Q: What does DFT (r2SCAN) give for Na2Ta2W7H11 in I-4m2?
A: The density is 12.48 g/cm³, the cohesive energy is 4.60 eV/atom and the states at Fermi level is 0.23 per eV per atom.

Q: What does DFT-PBE give for orthorhombic CrN in Pmmn?
A: The density is 6.26 g/cm³, the energy above competing phases is 39 meV/atom, the cohesive energy is 5.17 eV/atom and the states at Fermi level is 0.17 per eV per atom.
Measurements on CrN (fcc, Fm-3m) find a density of 6.12 g/cm³. Measurements on CrN (rock-salt, Fm-3m) find a cohesive energy of 5.15 eV per atom.